Calculated properties

[DFT (LDA)] indium(III) arsenate (Cmcm): conventional cell volume (Z = 4) = 303.4 Å³
[r²SCAN+rVV10] Cs3Pr2DyS6 (C2/m): cell volume V = 730.8 Å³, number of atoms in the cell = 24
[r²SCAN+rVV10] Sc2TlP (P63/mmc): volume of the unit cell (Z = 2) = 174.6 Å³
[PET-OMAD-S (machine-learned potential)] CdHg3S2Se2 (P3m1): conventional cell volume (8 atoms) = 214.9 Å³
[r²SCAN+rVV10] nitrosyl hexafluorophosphate (R3): unit-cell volume (hexagonal axes, Z = 3) = 309.7 Å³, volume per atom = 11.47 Å³
[optB88-vdW] titanium(IV) selenide (R-3m): unit cell volume (hexagonal axes) = 213.2 Å³, number of formula units Z = 3, volume per atom = 23.69 Å³
[vdW-DF] lanthanum aluminum oxide (Imma): unit cell volume = 230.3 Å³, number of formula units Z = 4
[r²SCAN+rVV10] Ba2Bi (I4/mmm): cell volume V (Z = 4) = 533.3 Å³
[DFT-PBEsol] Na2Ga2SeTe3 (Fmm2) (remark: doubtful): volume of the conventional unit cell = 847.6 Å³, number of atoms in the cell = 32
[CHGNet 0.3.0 (machine-learned potential)] cubic perovskite caesium germanium chloride: cell volume V (5 atoms) = 153.5 Å³
[DFT-r2SCAN] TlLu7Ge4O20 (Pc): volume of the conventional unit cell = 869.1 Å³, number of formula units Z = 2
[rev-vdW-DF2] HfSnSe2Te2 (C2/m): unit cell volume = 344.9 Å³, number of formula units Z = 2, volume per atom = 28.74 Å³